formula; space group; case; functional; remark; result
TbFeO3; Pnma; at 600 K; r²SCAN+U; -; "κ_lat (a axis) 2.9 W m⁻¹ K⁻¹; lattice thermal conductivity κ_l in the b direction 2.9 W m⁻¹ K⁻¹; c-axis lattice thermal conductivity 3.1 W m⁻¹ K⁻¹"
Mg2GaCr3S8; R-3m; -; r²SCAN; -; "vibrational Helmholtz energy A_vib at 50 K 46 meV atom⁻¹; vibrational Helmholtz energy A_vib at 100 K 44 meV atom⁻¹; vibrational Helmholtz energy A_vib at 200 K 33 meV atom⁻¹; vibrational Helmholtz energy A_vib at 298 K 13 meV atom⁻¹; vibrational Helmholtz energy A_vib at 600 K -91 meV atom⁻¹; vibrational Helmholtz energy A_vib at 1000 K -286 meV atom⁻¹"
1L-WS2–a-B2O3 interface; -; -; r²SCAN with hybrid band edges; "a learned potential made the glass; this method failed its lab check"; E_v(semiconductor) - E_v(insulator) 4.646 eV
tetragonal AgCuAl2Te4; I-4; -; PET-OMat-S (machine-learned potential); -; heat of formation -0.35 eV per atom
tetragonal Si3Ge(112) [diamond structure (110)]/orthorhombic CaZrO3(100); -; -; r²SCAN+rVV10; -; "work of separation 1.97 J m⁻²; shortest film–substrate distance 1.70 angstrom; interface dipole barrier 1.77 eV"
tetragonal Ti2Ta2N3; I4/mmm; -; PET-OMat-S (machine-learned potential); -; lowest optical phonon frequency at Γ (imaginary shown as negative) 125.1 1/cm
orthorhombic YAgO; Cmce; -; r²SCAN; -; "⟨V_Bader⟩(Ag) 26.3 Å^3; ⟨V_Bader⟩(Y) 14.2 Å^3; ⟨V_Bader⟩(O) 14.6 Å^3"
monoclinic BiSb3Se4Te2; Cm; freestanding sheet, number of layers: 1; r²SCAN+D3(BJ)-ATM; -; cleaving energy 0.25 J m⁻²
monoclinic Ca3CuRhO6; C2/c; evaluated at temperature T = 600 K; r²SCAN; -; "median mean free path of heat carriers 8.9 nm; median velocity of the phonons responsible for heat conduction 3.3 km s⁻¹; median phonon scattering time for heat-carrying modes 2.5 ps"
tetragonal YMnCoP2; I-4m2; -; r²SCAN; -; bulk modulus 152 GPa
Mg2SnSiAs4; I-4; Al on Sn's site, in the growth that favours it most; r²SCAN+rVV10 with HSE06 band edges; -; defect formation energy at mid-gap 0.31 eV
orthorhombic VRuPtPd; Pmmm; -; TM; -; "density of states within about 0.2 eV of the Fermi energy 0.964 states/eV per atom; ⟨v_F⟩ 2.997 10⁵ m/s"
orthorhombic Nb3MnP4; Pmm2; -; r²SCAN+rVV10; the magnetic order is undecided; "highest magnetic moment on any atom 2.61 μB; spontaneous magnetization 0.19 T; modulus of the electron spin polarization P(E_F) 65 %; E(lowest non-FM order) − E(FM) 0.0 meV per magnetic atom"
trigonal Ba3Fe2NbO9; P-3m1; -; r²SCAN+U; -; heat of formation -2.67 eV per atom
NaPSe3; C2/m; -; PBEsol; -; total (electronic + ionic) dielectric constant 11.6
rhombohedral ordered YTe0.5Se0.5; R3m; -; r²SCAN+rVV10; -; "localized surface plasmon resonance quality factor −ε_1/ε_2 at 633 nm 0.75; solar absorptance at zero transmittance 51 %; visible light transmittance of a 10 nm film 60 %; spectral extent of optical hyperbolicity 0.00 eV; average interband ε₂ between 800 and 2500 nm 34"